DFT results

## HfIr3 (Pm-3m)
LDA results
lowest optical phonon at the zone centre (negative if imaginary): 138.1 cm⁻¹

## VP4/ZnSe(001) interface
r2SCAN with HSE06 band edges results
remark: this method failed its lab check
electron barrier: 1.54 eV
hole barrier: 0.75 eV

## BiPS6Sn (R3), biaxially strained by -1.5% in the (0001) plane
rev-vdW-DF2 results
energy relative to the unstrained cell: 3.575 meV/atom
mean in-plane stress, positive in tension: -1.728 GPa

## Cmcm V2B3(010) on top of F-43m ZnTe(110)
r2SCAN+rVV10 results
shortest distance across: 2.26 Å
interface dipole: -0.10 eV